Computed values

According to PET-OMat-S (machine-learned potential), cubic ZnAuTiMg (F-43m) has a longitudinal sound velocity vl (polycrystalline) of 4.332 km/s, a polycrystalline shear wave velocity of 2.280 km/s and a Debye temperature derived from elastic moduli of 295.8 K.
According to DFT (PBEsol), orthorhombic Nb2Ta2CN (Imm2) has a longitudinal sound velocity vl (polycrystalline) of 5.412 km/s, a polycrystalline shear wave velocity of 2.701 km/s and a Debye temperature derived from elastic moduli of 378.1 K.